Simulation summary

Q: What does PBEsol, harmonic give for tetragonal CaPr₂YZn₂ [No. 123] (element: Ca)?
A: The lowest Γ-point optical phonon frequency (PBEsol, negative if imaginary) is 55 1/cm, the ω_max(Γ) (PBEsol, no NAC) is 145 1/cm, the lowest phonon frequency at cell-doubling q-points (PBEsol, negative if imaginary) is 22 1/cm, the most negative imaginary-mode wavenumber calculated with the PBEsol functional (0 if none) is 0 1/cm, the highest phonon frequency calculated with PBEsol is 181 1/cm and the average phonon frequency (PBEsol) is 105 1/cm.

Task: estimate the DFT (r2SCAN) result for YIn2Sn2 [Cmcm].
Answer: interband contribution to ε_2 at 3 eV 12 and interband contribution to ε_2 at 5 eV 4.4

Task: estimate the r2SCAN with spin–orbit coupling result for free carriers (electrons) in trigonal RbInW₂O₈ [No. 164] (remark: The electrons are so heavy that they may hop rather than move in bands, which the calculation assumes).
Answer: thermoelectric power at 900 K and a carrier density of 1e+18 cm⁻³ -803 μV K⁻¹, thermoelectric power at 900 K and a carrier density of 1e+19 cm⁻³ -605 μV K⁻¹, thermoelectric power at 900 K and a carrier density of 1e+20 cm⁻³ -406 μV K⁻¹ and thermoelectric power at 900 K and a carrier density of 1e+21 cm⁻³ -202 μV K⁻¹

Q: What does DFT (r2SCAN) give for cristobalite-type BAsO4 [I-4] (temperature: 300)?
A: The c-axis κ_lat at room temperature from first-principles Boltzmann transport (r²SCAN) is 37.51 W/m-K.

Task: estimate the DFT (r2SCAN) result for rhombohedral NaErO₂ [No. 166] (absolute temperature 300 K).
Answer: frequency ω at which the normalized cumulative κ_L of 100 nm grains reaches 50% 105 1/cm and frequency ω at which the normalized cumulative κ_L of 100 nm grains reaches 90% 197 1/cm

Task: estimate the r2SCAN+rVV10+SOC result for orthorhombic cobalt monogermanide [No. 62] (-3% biaxial strain in (010), no Poisson relaxation).
Answer: density of electronic states g(E) within roughly 0.2 eV on either side of the Fermi level 0.727 states/eV per atom, energy difference ΔE with respect to the unstrained lattice 33.50 meV/atom and average in-plane stress (σ_xx + σ_yy)/2 (tensile > 0) -15.11 GPa

Task: estimate the DFT (r2SCAN) result for cubic Mn₂VAl [No. 225].
Answer: cell volume per atom 13.9 Å³/atom

Task: estimate the DFT (r2SCAN) result for orthorhombic Ba₄IrGa₃ [No. 25].
Answer: reflectance at a wavelength of 450 nm 46 %, reflectance at a wavelength of 550 nm 48 %, reflectance at a wavelength of 633 nm 47 % and reflectance at a wavelength of 650 nm 47 %